DFT (r2SCAN) predicts that Pu2PdTlS4 in Cmcm has a N(EF) including spin-orbit coupling of 0.86 per eV per atom. DFT (r2SCAN) gives In13Au9Sr4 in P-6m2 a N(EF) including spin-orbit coupling of 0.40 per eV per atom.